At the RPA+ on r2SCAN's orbitals level, As-vacancy-assisted migration of As-site S in ordered zincblende InGaAs2 (2+ charge state) (remark: The search reached its limit of time before it had tried every likely hop, so a lower path is likelier than usual; The guest and the vacancy have formal charges of one sign, so they may repel, and be kept together only by the definition; this method missed its lab check) shows a migration barrier (along [0 1 0]) of 2.29 eV.

At the r2SCAN level, diffusion of interstitial C in bcc Ta (Im-3m) shows a migration barrier (in all three dimensions) of 1.60 eV.